Calculated properties

| Compound | Space group | Method | Result | experiment |
|---|---|---|---|---|
| Ga5AlP4As2 | Pmm2 | DFT (PBEsol) | min. optical phonon freq. at Γ (imag. as negative) 61.86 1/cm; directionally averaged lattice thermal conductivity κ_L at room temperature 27.83 W/(m·K); mean κ_lat of the monoisotopic crystal at room temperature 28.26 W/(m·K) | - |
| tetragonal Pb4Pd4CoZr4(100) surface | P-42m | r2SCAN meta-GGA | surface energy 1.30 J m⁻² | - |
| monoclinic TlSbO4 | P2_1/c | r2SCAN meta-GGA | G 66 GPa; elastic modulus (E) 173 GPa | - |
| tetragonal GeO2 (101) deposited on orthorhombic RuAs2 (010) | - | r2SCAN+rVV10 with HSE06 band edges | hole barrier from GeO2 into RuAs2 -2.56 eV; electron barrier from RuAs2 into GeO2 0.19 eV | - |
| perovskite MnEuO3 | - | revPBE+D3 | bulk modulus B_0 159 GPa | bulk modulus 185 GPa (orthorhombic, synchrotron XRD) |
| RbK3Th2Te6 | C2/m | r2SCAN+rVV10 | calculated lowest direct energy gap with spin–orbit effects 1.36 eV | - |
| orthorhombic Zn5Pd6As | Immm | r2SCAN meta-GGA | L* (CIELAB colour) 80; CIELAB red-green coordinate a* 5; color parameter b* 10; CIE 1976 a,b chroma 11 | - |
| triclinic PdAg4F7 | P1 | r2SCAN meta-GGA | calculated direct gap E_g^dir 0.54 eV | - |